compound  symmetry  method  remark  result
Tl<sub>8</sub>Bi  I4/mmm, No. 139  DFT-r2SCAN  -  states at the Fermi level per eV per atom of its element (Tl 6s) 0.095; states at the Fermi level per eV per atom of its element (Tl 6p) 0.33; states at the Fermi level per eV per atom of its element (Bi 6s) 0.051; states at the Fermi level per eV per atom of its element (Bi 6p) 0.42
UWO5  P2221  r2SCAN+U  -  mean Bader charge (U) 2.92 e; mean Bader charge (W) 2.88 e; mean Bader charge (O) -1.16 e
Ti3ICl7  Cm  r2SCAN+U+rVV10  -  other spins edge below the valence band top 0.90 eV; other spins edge above the conduction band bottom 0.01 eV
TlSb(CO<sub>3</sub>)<sub>2</sub>  C2/c, No. 15  r2SCAN+rVV10  -  electron mass (at 2° from c) 0.39 m_e; electron mass (at 2° from the normal to the bc plane) 1.6 m_e; electron mass (along b) 1.9 m_e
Fm-3m SrO(100) on Immm Rb2PtS2(001)  -  r2SCAN+rVV10 with HSE06 band edges  -  valence offset (film less substrate) -1.37 eV; conduction offset (film less substrate) 0.997 eV
NaSrFeF<sub>6</sub>  P2<sub>1</sub>2<sub>1</sub>2<sub>1</sub>, No. 19  r2SCAN+U  -  rms displacement along one axis at 0 K (Na) 0.065 Å; rms displacement along one axis at 0 K (Sr) 0.044 Å; rms displacement along one axis at 0 K (Fe) 0.044 Å; rms displacement along one axis at 0 K (F) 0.070 Å
quadruple perovskite TmCu3Mn4O12  -  DFT-HSE06  4f levels left out  calculated gap of one spin 3.35 eV
cubic perovskite SrCrO3  Pm-3m  DFT-r2SCAN  -  shear modulus 114 GPa; Young's modulus 286 GPa